Simulation summary

* monoclinic MgAg6Ga5 (space group C2/m): DFT (r2SCAN) plasma frequency 7.05 eV, rms Fermi velocity 10.1 ×10⁵ m/s, resistivity times mean free path 10.6 ×10⁻¹⁶ Ω m², lowest plasma frequency 6.28 eV, highest plasma frequency 7.67 eV, resistivity times mean free path along best axis 8.87 ×10⁻¹⁶ Ω m²
* monoclinic Cr4MnGa (space group C2/m): DFT (r2SCAN) plasma frequency 2.49 eV, rms Fermi velocity 2.01 ×10⁵ m/s, resistivity times mean free path 17.7 ×10⁻¹⁶ Ω m², lowest plasma frequency 2.09 eV, highest plasma frequency 3.07 eV, resistivity times mean free path along best axis 13.3 ×10⁻¹⁶ Ω m²
* cubic Sc4Ru7Ge6 (space group Im-3m): DFT (r2SCAN) plasma frequency 2.21 eV, rms Fermi velocity 2.20 ×10⁵ m/s, resistivity times mean free path 24.6 ×10⁻¹⁶ Ω m²
* orthorhombic Sc3IrZn2 (space group Cmmm): DFT (r2SCAN) plasma frequency 3.98 eV, rms Fermi velocity 4.29 ×10⁵ m/s, resistivity times mean free path 13.9 ×10⁻¹⁶ Ω m², lowest plasma frequency 3.37 eV, highest plasma frequency 4.38 eV, resistivity times mean free path along best axis 11.5 ×10⁻¹⁶ Ω m²
* Rh5In7 (space group I4mm): DFT (r2SCAN) plasma frequency 3.18 eV, rms Fermi velocity 3.56 ×10⁵ m/s, resistivity times mean free path 18.9 ×10⁻¹⁶ Ω m², lowest plasma frequency 2.45 eV, highest plasma frequency 3.49 eV, resistivity times mean free path along best axis 15.9 ×10⁻¹⁶ Ω m²
* orthorhombic Ni3Rh2Pt3 (space group Immm): DFT (r2SCAN) plasma frequency 5.27 eV, rms Fermi velocity 4.09 ×10⁵ m/s, resistivity times mean free path 8.10 ×10⁻¹⁶ Ω m², lowest plasma frequency 4.90 eV, highest plasma frequency 5.46 eV, resistivity times mean free path along best axis 7.46 ×10⁻¹⁶ Ω m²
* rhombohedral Ni3Zn2Al2 (space group R-3m): DFT (r2SCAN) plasma frequency 5.79 eV, rms Fermi velocity 7.58 ×10⁵ m/s, resistivity times mean free path 11.4 ×10⁻¹⁶ Ω m², lowest plasma frequency 5.19 eV, highest plasma frequency 6.07 eV, resistivity times mean free path along best axis 10.2 ×10⁻¹⁶ Ω m²
* tetragonal La2PbSe (space group I41/amd): r2SCAN+rVV10 plasma frequency 1.55 eV, rms Fermi velocity 3.79 ×10⁵ m/s, resistivity times mean free path 81.0 ×10⁻¹⁶ Ω m², lowest plasma frequency 1.53 eV, highest plasma frequency 1.59 eV, resistivity times mean free path along best axis 73.4 ×10⁻¹⁶ Ω m²
* Hf2RuSi2 (space group C2/m): DFT (r2SCAN) plasma frequency 2.68 eV, rms Fermi velocity 3.62 ×10⁵ m/s, resistivity times mean free path 26.3 ×10⁻¹⁶ Ω m², lowest plasma frequency 2.23 eV, highest plasma frequency 3.08 eV, resistivity times mean free path along best axis 21.8 ×10⁻¹⁶ Ω m²
* trigonal Ba6PdPtAu (space group P-31c): DFT (r2SCAN) plasma frequency 2.18 eV, rms Fermi velocity 3.79 ×10⁵ m/s, resistivity times mean free path 41.6 ×10⁻¹⁶ Ω m², lowest plasma frequency 2.12 eV, highest plasma frequency 2.29 eV, resistivity times mean free path along best axis 35.2 ×10⁻¹⁶ Ω m²
* Hf6NiTe2 (space group P-62m): DFT (r2SCAN) plasma frequency 2.99 eV, rms Fermi velocity 4.02 ×10⁵ m/s, resistivity times mean free path 22.5 ×10⁻¹⁶ Ω m², lowest plasma frequency 0.96 eV, highest plasma frequency 4.99 eV, resistivity times mean free path along best axis 8.10 ×10⁻¹⁶ Ω m²
* Ni2Pt3Ga3 (space group P63/mcm): DFT (r2SCAN) plasma frequency 3.82 eV, rms Fermi velocity 4.46 ×10⁵ m/s, resistivity times mean free path 16.0 ×10⁻¹⁶ Ω m², lowest plasma frequency 3.53 eV, highest plasma frequency 4.34 eV, resistivity times mean free path along best axis 12.9 ×10⁻¹⁶ Ω m²
* orthorhombic Ba3Pd4Sn4 (space group Immm): DFT (r2SCAN) plasma frequency 3.45 eV, rms Fermi velocity 4.60 ×10⁵ m/s, resistivity times mean free path 20.3 ×10⁻¹⁶ Ω m², lowest plasma frequency 2.49 eV, highest plasma frequency 4.05 eV, resistivity times mean free path along best axis 16.0 ×10⁻¹⁶ Ω m²
* Y2Ga3Si (space group Pmm2): DFT (r2SCAN) plasma frequency 4.07 eV, rms Fermi velocity 6.54 ×10⁵ m/s, resistivity times mean free path 20.3 ×10⁻¹⁶ Ω m², lowest plasma frequency 3.66 eV, highest plasma frequency 4.43 eV, resistivity times mean free path along best axis 17.4 ×10⁻¹⁶ Ω m²
* orthorhombic SrNiSn2 (space group Cmcm): DFT (r2SCAN) plasma frequency 4.34 eV, rms Fermi velocity 5.94 ×10⁵ m/s, resistivity times mean free path 16.4 ×10⁻¹⁶ Ω m², lowest plasma frequency 3.78 eV, highest plasma frequency 4.82 eV, resistivity times mean free path along best axis 13.3 ×10⁻¹⁶ Ω m²
* Sc3RhPt3 (space group R-3): DFT (r2SCAN) plasma frequency 3.32 eV, rms Fermi velocity 3.92 ×10⁵ m/s, resistivity times mean free path 19.1 ×10⁻¹⁶ Ω m², lowest plasma frequency 2.85 eV, highest plasma frequency 3.53 eV, resistivity times mean free path along best axis 17.1 ×10⁻¹⁶ Ω m²
* orthorhombic CeAmPo6 (space group Amm2): r2SCAN+rVV10 plasma frequency 4.68 eV, rms Fermi velocity 6.97 ×10⁵ m/s, resistivity times mean free path 22.0 ×10⁻¹⁶ Ω m², lowest plasma frequency 0.62 eV, highest plasma frequency 5.72 eV, resistivity times mean free path along best axis 14.8 ×10⁻¹⁶ Ω m²
* Ca2GaSn2 (space group P4/mbm): DFT (r2SCAN) plasma frequency 4.31 eV, rms Fermi velocity 6.82 ×10⁵ m/s, resistivity times mean free path 19.3 ×10⁻¹⁶ Ω m², lowest plasma frequency 3.23 eV, highest plasma frequency 4.76 eV, resistivity times mean free path along best axis 17.3 ×10⁻¹⁶ Ω m²
* orthorhombic SrAgAl2Si (space group Imm2): DFT (r2SCAN) plasma frequency 4.33 eV, rms Fermi velocity 8.30 ×10⁵ m/s, resistivity times mean free path 22.8 ×10⁻¹⁶ Ω m², lowest plasma frequency 2.99 eV, highest plasma frequency 5.17 eV, resistivity times mean free path along best axis 16.5 ×10⁻¹⁶ Ω m²
* rhombohedral CoCu (space group R-3m): DFT (r2SCAN) plasma frequency 6.95 eV, rms Fermi velocity 6.25 ×10⁵ m/s, resistivity times mean free path 8.02 ×10⁻¹⁶ Ω m², lowest plasma frequency 6.10 eV, highest plasma frequency 7.34 eV, resistivity times mean free path along best axis 6.81 ×10⁻¹⁶ Ω m²
* monoclinic La3Au4Ge4 (space group C2/m): DFT (r2SCAN) plasma frequency 2.88 eV, rms Fermi velocity 4.59 ×10⁵ m/s, resistivity times mean free path 29.4 ×10⁻¹⁶ Ω m², lowest plasma frequency 2.02 eV, highest plasma frequency 3.25 eV, resistivity times mean free path along best axis 22.6 ×10⁻¹⁶ Ω m²
* monoclinic NaCa2OsO6 (space group P21/c): DFT (r2SCAN) plasma frequency 0.38 eV, rms Fermi velocity 0.77 ×10⁵ m/s, resistivity times mean free path 286 ×10⁻¹⁶ Ω m², lowest plasma frequency 0.32 eV, highest plasma frequency 0.44 eV, resistivity times mean free path along best axis 214 ×10⁻¹⁶ Ω m²
* orthorhombic Ni5AlB2 (space group Immm): DFT (r2SCAN) plasma frequency 4.18 eV, rms Fermi velocity 3.99 ×10⁵ m/s, resistivity times mean free path 12.6 ×10⁻¹⁶ Ω m², lowest plasma frequency 3.11 eV, highest plasma frequency 5.15 eV, resistivity times mean free path along best axis 9.47 ×10⁻¹⁶ Ω m²
* Heusler HoAu2In: DFT (r2SCAN) plasma frequency 6.61 eV, rms Fermi velocity 9.53 ×10⁵ m/s, resistivity times mean free path 11.4 ×10⁻¹⁶ Ω m²
* monoclinic Sc2V4Co3C3 (space group C2/c): DFT (r2SCAN) plasma frequency 1.45 eV, rms Fermi velocity 1.45 ×10⁵ m/s, resistivity times mean free path 37.9 ×10⁻¹⁶ Ω m², lowest plasma frequency 0.81 eV, highest plasma frequency 1.72 eV, resistivity times mean free path along best axis 29.0 ×10⁻¹⁶ Ω m²
* trigonal CaGa2Ge2 (space group P-3m1): DFT (r2SCAN) plasma frequency 2.69 eV, rms Fermi velocity 6.44 ×10⁵ m/s, resistivity times mean free path 46.9 ×10⁻¹⁶ Ω m², lowest plasma frequency 2.05 eV, highest plasma frequency 2.96 eV, resistivity times mean free path along best axis 40.2 ×10⁻¹⁶ Ω m²
* cubic CaYIr4 (space group F-43m): DFT (r2SCAN) plasma frequency 3.48 eV, rms Fermi velocity 3.03 ×10⁵ m/s, resistivity times mean free path 13.6 ×10⁻¹⁶ Ω m²
* Ta2NiS4 (space group P-3m1): r2SCAN+rVV10 plasma frequency 1.30 eV, rms Fermi velocity 2.48 ×10⁵ m/s, resistivity times mean free path 94.4 ×10⁻¹⁶ Ω m², lowest plasma frequency 0.50 eV, highest plasma frequency 1.55 eV, resistivity times mean free path along best axis 66.7 ×10⁻¹⁶ Ω m²
* rhombohedral SrPdCu2Ga4 (space group R-3m): DFT (r2SCAN) plasma frequency 5.39 eV, rms Fermi velocity 7.91 ×10⁵ m/s, resistivity times mean free path 14.1 ×10⁻¹⁶ Ω m², lowest plasma frequency 1.85 eV, highest plasma frequency 6.47 eV, resistivity times mean free path along best axis 9.92 ×10⁻¹⁶ Ω m²
* orthorhombic ScRhIn2 (space group Cmcm): DFT (r2SCAN) plasma frequency 4.33 eV, rms Fermi velocity 5.40 ×10⁵ m/s, resistivity times mean free path 15.1 ×10⁻¹⁶ Ω m², lowest plasma frequency 4.00 eV, highest plasma frequency 4.62 eV, resistivity times mean free path along best axis 13.4 ×10⁻¹⁶ Ω m²
* orthorhombic Sr2CoRh2 (space group Immm): DFT (r2SCAN) plasma frequency 2.39 eV, rms Fermi velocity 2.87 ×10⁵ m/s, resistivity times mean free path 30.0 ×10⁻¹⁶ Ω m², lowest plasma frequency 1.58 eV, highest plasma frequency 3.27 eV, resistivity times mean free path along best axis 17.5 ×10⁻¹⁶ Ω m²
* tetragonal Co8NiSi4B2 (space group I-42m): DFT (r2SCAN) plasma frequency 2.85 eV, rms Fermi velocity 3.32 ×10⁵ m/s, resistivity times mean free path 21.5 ×10⁻¹⁶ Ω m², lowest plasma frequency 2.05 eV, highest plasma frequency 4.00 eV, resistivity times mean free path along best axis 12.1 ×10⁻¹⁶ Ω m²